According to DFT (PBEsol), Ni substituting for Mn (site 1 of 2) in RuMn3S6 (R-3) (1 in 9) (remark: not the ground state) has a density of states within about 0.4 eV of the Fermi level of 0.638 states/eV per atom, a spin polarisation near the Fermi level of -16.80 %, a net spin moment of the cell of 18.97 μB and a largest spin moment on one atom of 2.367 μB. At the r2SCAN+D3(BJ)-ATM level, neutral P_{As} (site 1 of 2) in Y8As4PSe3 (R-3m) (32-atom cell) shows a density of states within about 0.4 eV of the Fermi level of 0.281 states/eV per atom. At the SOGGA level, Mn3PtPdNi7 (Pmmm) (at 3 GPa) shows a density of states within about 0.4 eV of the Fermi level of 1.094 states/eV per atom, a spin polarisation near the Fermi level of 13.32 % and a largest spin moment on one atom of 3.227 μB. According to TM, MgTi2O4 (Fd-3m) (+2% biaxial strain in the (110) plane) has a density of states within about 0.4 eV of the Fermi level of 0.616 states/eV per atom, an energy relative to the unstrained cell of 6.214 meV/atom and a mean in-plane stress, positive in tension of 4.927 GPa.